{"formula": "LaLuO3", "sg": "I4/mcm, tetragonal", "xc": "vdW-DF-cx", "cell volume [Å³]": 289.0, "number of formula units Z": 4}
{"formula": "K2Sr3O4", "sg": "P-3m1", "xc": "DFT-r2SCAN", "cell volume (Z = 1) [Å³]": 196.1}
{"formula": "SrIr2In2", "sg": "I4/mmm, tetragonal", "xc": "r²SCAN+rVV10", "cell volume [Å³]": 221.8, "number of atoms in the cell": 10, "volume per atom [Å³]": 22.18}
{"formula": "NaScCuAgCl6", "sg": "R3", "xc": "AM05", "cell volume (hexagonal axes) [Å³]": 684.1, "number of formula units Z": 3}
{"formula": "Sr8As5Te", "sg": "I-4, tetragonal", "xc": "r²SCAN+rVV10", "cell volume [Å³]": 856.5, "number of atoms in the cell": 28}
{"formula": "Ca3SrS", "sg": "Pm-3m", "xc": "DFT-PBE", "cell volume [Å³]": 187.4, "number of formula units Z": 1}
{"formula": "Sc2YN3", "sg": "I4/mmm, tetragonal", "xc": "PET-OMat-S (machine-learned potential)", "cell volume [Å³]": 152.3, "number of atoms in the cell": 12}
{"formula": "Cu9Ni2Au", "sg": "P4/mmm, tetragonal", "xc": "EAM (force field)", "cell volume (12 atoms) [Å³]": 145.4}
{"formula": "MgCa", "sg": "Pm-3m, cubic", "xc": "HSE12+SOC", "cell volume [Å³]": 63.40, "number of atoms in the cell": 2}
{"formula": "BaIrPtSe6", "sg": "P312, trigonal", "xc": "DFT-r2SCAN", "cell volume [Å³]": 259.8, "number of atoms in the cell": 9, "volume per atom [Å³]": 28.86}
{"formula": "LiRuO2", "sg": "Fd-3m, cubic", "xc": "SCAN", "cell volume [Å³]": 585.0, "number of formula units Z": 16, "volume per atom [Å³]": 9.140}
{"formula": "TiIrCuGa", "sg": "F-43m, cubic", "xc": "DFT-r2SCAN", "cell volume [Å³]": 223.3, "number of formula units Z": 4}